DFT results

Task: estimate the EAM (force field) result for MgAg2Cu (I4/mmm, tetragonal) (biaxially strained by +2.4% in the (110) plane, cell otherwise fixed).
Answer: lowest optical phonon at the zone centre (negative if imaginary) 90.00 cm⁻¹

Q: What does PBEsol give for Zn6ZrO8 (Fm-3m, cubic)?
A: The lowest optical phonon at the zone centre (negative if imaginary) is 40.24 cm⁻¹ and the birefringence (extraordinary less ordinary index) is 0.000.

Q: What does HSE06 give for pyrite-type SnO2 (Pa-3, cubic) (+0.75% [110]/[001] shear strain)?
A: The lowest optical phonon at the zone centre (negative if imaginary) is 114.2 cm⁻¹.

Task: estimate the PBEsol result for Ga2Al2N3Sb (Cm, monoclinic).
Answer: lowest optical phonon at the zone centre (negative if imaginary) 69.73 cm⁻¹

Task: estimate the PBEsol result for ordered In0.5Al0.5P (P-4m2, tetragonal) (under an applied pressure of 1 GPa).
Answer: lowest optical phonon at the zone centre (negative if imaginary) 58.46 cm⁻¹

Q: What does r²SCAN give for CuInSSe (I212121, orthorhombic)?
A: The lowest optical phonon at the zone centre (negative if imaginary) is 61.91 cm⁻¹.

Q: What does MACE-MPA-0 (machine-learned potential) give for BaMg2Au (R3m, rhombohedral)?
A: The lowest optical phonon at the zone centre (negative if imaginary) is 50.67 cm⁻¹.

Q: What does PBEsol give for Sn2CSi (P-6m2, hexagonal)?
A: The lowest optical phonon at the zone centre (negative if imaginary) is 38.99 cm⁻¹.